## Hg2CdO2(SO4) [P-1, No. 2], holes in the valence band
HSE06 with spin–orbit coupling results
thermopower S with 1e+18 carriers/cm³ at 300 K: 594 uV/K
thermopower S with 1e+19 carriers/cm³ at 300 K: 396 uV/K
thermopower S with 1e+20 carriers/cm³ at 300 K: 206 uV/K
thermopower S with 1e+21 carriers/cm³ at 300 K: 58 uV/K

## Sr-hardystonite (strontium zinc silicate), electron carriers
r2SCAN with spin–orbit coupling results
thermopower S with 1e+18 carriers/cm³ at 300 K: -391 uV/K
thermopower S with 1e+19 carriers/cm³ at 300 K: -201 uV/K
thermopower S with 1e+20 carriers/cm³ at 300 K: -62 uV/K

## Hg2CdTeSe2 [Cmc21, No. 36], holes in the valence band
r2SCAN with spin–orbit coupling results
remark: The undoped crystal's own electrons and holes change the coefficient by 10 μV/K or more up to 10¹⁹ per cm³ at 300 K, up to 10²⁰ at 600 K and up to 10²⁰ at 900 K, and the second set's often at heavier doping and lower temperature too. Those values, of which some even have their sign reversed, hang on the gap, and on giving electrons and holes the same relaxation time. r2SCAN usually makes a gap too narrow. HSE06 gives these bands a gap of 0.29 eV
thermopower S with 1e+18 carriers/cm³ at 300 K: -57 uV/K
thermopower S with 1e+19 carriers/cm³ at 300 K: 179 uV/K
thermopower S with 1e+20 carriers/cm³ at 300 K: 120 uV/K
thermopower S with 1e+21 carriers/cm³ at 300 K: 39 uV/K

## indium sulfide [Cmc21, No. 36], holes in the valence band
r2SCAN with spin–orbit coupling results
thermopower S with 1e+18 carriers/cm³ at 300 K: 694 uV/K
thermopower S with 1e+19 carriers/cm³ at 300 K: 496 uV/K
thermopower S with 1e+20 carriers/cm³ at 300 K: 302 uV/K
thermopower S with 1e+21 carriers/cm³ at 300 K: 124 uV/K

## PdSnS3 [C2/m], holes
r2SCAN with spin–orbit coupling results
remark: The undoped crystal's own electrons and holes change the coefficient by 10 μV/K or more up to 10¹⁸ per cm³ at 900 K, and the second set's often at heavier doping and lower temperature too. Those values hang on the gap, and on giving electrons and holes the same relaxation time. r2SCAN usually makes a gap too narrow. HSE06 gives these bands a gap of 1.97 eV
thermopower S with 1e+18 carriers/cm³ at 300 K: 531 uV/K
thermopower S with 1e+19 carriers/cm³ at 300 K: 334 uV/K
thermopower S with 1e+20 carriers/cm³ at 300 K: 148 uV/K
thermopower S with 1e+21 carriers/cm³ at 300 K: 41 uV/K

## SiO2 [P6322], electrons
HSE06 with spin–orbit coupling results
thermopower S with 1e+18 carriers/cm³ at 300 K: -420 uV/K
thermopower S with 1e+19 carriers/cm³ at 300 K: -228 uV/K
thermopower S with 1e+20 carriers/cm³ at 300 K: -77 uV/K

## BaAg2TiS4 [I222], holes
HSE06 with spin–orbit coupling results
thermopower S with 1e+18 carriers/cm³ at 300 K: 373 uV/K
thermopower S with 1e+19 carriers/cm³ at 300 K: 185 uV/K
thermopower S with 1e+20 carriers/cm³ at 300 K: 56 uV/K

## K2NaGaP2 [Ibam, No. 72], electron carriers
r2SCAN with spin–orbit coupling results
thermopower S with 1e+18 carriers/cm³ at 300 K: -523 uV/K
thermopower S with 1e+19 carriers/cm³ at 300 K: -328 uV/K
thermopower S with 1e+20 carriers/cm³ at 300 K: -158 uV/K
thermopower S with 1e+21 carriers/cm³ at 300 K: -89 uV/K

## Be4Si2O7(OH)2 [Cmc21, No. 36], electron carriers
HSE06 with spin–orbit coupling results
thermopower S with 1e+18 carriers/cm³ at 300 K: -409 uV/K
thermopower S with 1e+19 carriers/cm³ at 300 K: -218 uV/K
thermopower S with 1e+20 carriers/cm³ at 300 K: -71 uV/K

## Sm2SCl4 [C2/c, No. 15], electron carriers
HSE06 results
thermopower S with 1e+18 carriers/cm³ at 300 K: -665 uV/K
thermopower S with 1e+19 carriers/cm³ at 300 K: -467 uV/K
thermopower S with 1e+20 carriers/cm³ at 300 K: -274 uV/K
thermopower S with 1e+21 carriers/cm³ at 300 K: -109 uV/K

## double perovskite Cs2NaTbCl6, holes in the valence band
HSE06 results
thermopower S with 1e+18 carriers/cm³ at 300 K: 746 uV/K
thermopower S with 1e+19 carriers/cm³ at 300 K: 548 uV/K
thermopower S with 1e+20 carriers/cm³ at 300 K: 350 uV/K
thermopower S with 1e+21 carriers/cm³ at 300 K: 153 uV/K

## CdZn4S5 [P3m1], holes
HSE06 with spin–orbit coupling results
thermopower S with 1e+18 carriers/cm³ at 300 K: 487 uV/K
thermopower S with 1e+19 carriers/cm³ at 300 K: 295 uV/K
thermopower S with 1e+20 carriers/cm³ at 300 K: 130 uV/K
thermopower S with 1e+21 carriers/cm³ at 300 K: 31 uV/K

## Ba2TiS4 [Pnma], holes
HSE06 with spin–orbit coupling results
thermopower S with 1e+18 carriers/cm³ at 300 K: 542 uV/K
thermopower S with 1e+19 carriers/cm³ at 300 K: 347 uV/K
thermopower S with 1e+20 carriers/cm³ at 300 K: 180 uV/K
thermopower S with 1e+21 carriers/cm³ at 300 K: 85 uV/K

## CuScZrSe4 [Imma, No. 74], electron carriers
r2SCAN with spin–orbit coupling results
remark: The undoped crystal's own electrons and holes change the coefficient by 10 μV/K or more up to 10¹⁹ per cm³ at 300 K, up to 10²⁰ at 600 K and up to 10²⁰ at 900 K, and the second set's often at heavier doping and lower temperature too. Those values, of which some even have their sign reversed, hang on the overlap, and on giving electrons and holes the same relaxation time. r2SCAN can close a real gap. HSE06 gives these bands a gap of 0.31 eV
thermopower S with 1e+18 carriers/cm³ at 300 K: -20 uV/K
thermopower S with 1e+19 carriers/cm³ at 300 K: -54 uV/K
thermopower S with 1e+20 carriers/cm³ at 300 K: -53 uV/K
thermopower S with 1e+21 carriers/cm³ at 300 K: -38 uV/K

## C9H6O7Sr [P-1, No. 2], holes in the valence band
r2SCAN with spin–orbit coupling results
remark: The holes are so heavy that they may hop rather than move in bands, which the calculation assumes
thermopower S with 1e+18 carriers/cm³ at 300 K: 686 uV/K
thermopower S with 1e+19 carriers/cm³ at 300 K: 487 uV/K
thermopower S with 1e+20 carriers/cm³ at 300 K: 291 uV/K
thermopower S with 1e+21 carriers/cm³ at 300 K: 107 uV/K

## matlockite-type praseodymium oxychloride, holes in the valence band
r2SCAN with spin–orbit coupling results
thermopower S with 1e+18 carriers/cm³ at 300 K: 786 uV/K
thermopower S with 1e+19 carriers/cm³ at 300 K: 588 uV/K
thermopower S with 1e+20 carriers/cm³ at 300 K: 392 uV/K
thermopower S with 1e+21 carriers/cm³ at 300 K: 201 uV/K